Computed values

Formula, Space group, System, observed, Method, Remark, Result
PdFeOTe, "P4/nmm, no. 129", -1% uniaxial deformation along [110], -, PBEsol, -, lowest optical phonon at the zone centre (negative if imaginary) 34.76 cm⁻¹
CaMgGa3, I-4m2, -, -, PET-MAD-S 1.6 (machine-learned potential), -, lowest optical phonon at the zone centre (negative if imaginary) 81.82 cm⁻¹
B8 AlP, -, -, -, PBEsol, -, lowest optical phonon at the zone centre (negative if imaginary) 188.4 cm⁻¹
Y2PbSi, "Amm2, no. 38", -, -, MACE-MPA-0 (machine-learned potential), -, lowest optical phonon at the zone centre (negative if imaginary) 72.84 cm⁻¹
GaVO4, "P2/c, no. 13", lattice parameters set to GaTaO4 values, -, PBEsol, -, lowest optical phonon at the zone centre (negative if imaginary) -42.41 cm⁻¹
NbMo2Ru, "Ama2, no. 40", -, -, PBEsol, -, lowest optical phonon at the zone centre (negative if imaginary) 49.68 cm⁻¹
Ba3SiO, "Imma, no. 74", -, -, PBEsol, -, lowest optical phonon at the zone centre (negative if imaginary) 14.36 cm⁻¹
rock-salt GaN, "Fm-3m, no. 225", ε_biax = +1.5% in the (110) plane, -, PBEsol, -, lowest optical phonon at the zone centre (negative if imaginary) 161.0 cm⁻¹
V3Al, Pm-3n, -, -, r2SCAN, doubtful, lowest optical phonon at the zone centre (negative if imaginary) 61.62 cm⁻¹
ordered Sr0.5Ca0.5Co2Ge2, "Cmmm, no. 65", -, -, PET-OMat-S (machine-learned potential), -, lowest optical phonon at the zone centre (negative if imaginary) 91.76 cm⁻¹
CaTaN2, R-3m, -, -, HISS, -, lowest optical phonon at the zone centre (negative if imaginary) 175.2 cm⁻¹
CaZrCo2, P4/mmm, on the lattice of CaZrIr2, -, r2SCAN, -, lowest optical phonon at the zone centre (negative if imaginary) 113.5 cm⁻¹
ordered Rb0.5Na0.5ZnAs, "P-3m1, no. 164", -, -, PET-OMat-S (machine-learned potential), -, lowest optical phonon at the zone centre (negative if imaginary) 44.56 cm⁻¹; mean lattice thermal conductivity at 300 K 1.792 W/(m K); lattice thermal conductivity across the c axis at 300 K 2.430 W/(m K); lattice thermal conductivity along the c axis at 300 K 0.517 W/(m K); mean lattice thermal conductivity at 300 K with a single isotope of each element 1.808 W/(m K)
ScMo2B6, P6/mmm, -, -, HSE06, -, lowest optical phonon at the zone centre (negative if imaginary) -108.0 cm⁻¹
ordered In0.75Al0.25P0.75Sb0.25, "Pmm2, no. 25", ε_biax = +2% in the (100) plane, -, PET-OMat-S+D3(BJ) (machine-learned potential), -, lowest optical phonon at the zone centre (negative if imaginary) 58.92 cm⁻¹
RhCo5, C2/m, -, -, SevenNet-l3i5 (machine-learned potential), -, lowest optical phonon at the zone centre (negative if imaginary) 75.96 cm⁻¹
w-BN, P63mc, +2.25% shear strain between [1-100] and [11-20], "unstrained BN (cubic (zincblende), F-43m): refractive index = 2.117 (at 589 nm, 300 K); unstrained BN (phase not stated): electronic permittivity = 4.5", PBEsol, -, lowest optical phonon at the zone centre (negative if imaginary) 467.4 cm⁻¹; mean electronic relative permittivity 4.648; long-wavelength refractive index (mean over directions) 2.156
In3Ga3P4Sb2, "P3m1, no. 156", lattice parameters set to In3Ga3As4Sb2 values, -, PET-MAD-S 1.6 (machine-learned potential), -, lowest optical phonon at the zone centre (negative if imaginary) 30.22 cm⁻¹
C5As4, "R3c, no. 161", -, -, r2SCAN+D3(BJ), -, lowest optical phonon at the zone centre (negative if imaginary) 22.12 cm⁻¹
Ti3Ni3Ge2Si, "P-62m, no. 189", -, -, PBEsol, -, lowest optical phonon at the zone centre (negative if imaginary) 94.04 cm⁻¹
InB3As2Sb2, P-4m2, -, -, PBEsol, -, lowest optical phonon at the zone centre (negative if imaginary) 49.88 cm⁻¹
ordered Ta0.5Nb0.5SiC2, "P3m1, no. 156", ε_biax = -1.5% in the (10-10) plane, -, r2SCAN, -, lowest optical phonon at the zone centre (negative if imaginary) 68.83 cm⁻¹
Ni2CuIn2, "P3m1, no. 156", -, -, PBEsol, -, lowest optical phonon at the zone centre (negative if imaginary) 77.32 cm⁻¹
InAl3SbAs3, P3m1, -3% biaxial strain in the (10-10) plane, -, PBEsol, -, lowest optical phonon at the zone centre (negative if imaginary) 28.45 cm⁻¹